First-principles data

| Crystal | Space group | Method | Mean Bader charge on potassium atoms [e] | Mean Bader charge on gold atoms [e] | Mean Bader charge on selenium atoms [e] |
|---|---|---|---|---|---|
| K2Au2Se3 | No. 15 | r2SCAN+rVV10 | 0.82 | -0.15 | -0.45 |